Computed values

Q: What does r2SCAN give for ZnHfO3 (space group R-3c)?
A: The cell volume (hexagonal axes) is 354.0 Å³ and the number of formula units Z is 6.

Task: estimate the r2SCAN result for C40 TaSi2 (space group P6422).
Answer: cell volume (Z = 3) 129.7 Å³ and volume per atom 14.41 Å³

Q: What does PBE+D3 give for BaGa4Se7 (space group Pc)?
A: The cell volume (24 atoms) is 626.4 Å³.

Q: What does r2SCAN+D3(BJ)-ATM give for LaZrBiO6 (space group P312)?
A: The cell volume is 136.3 Å³ and the number of atoms in the cell is 9.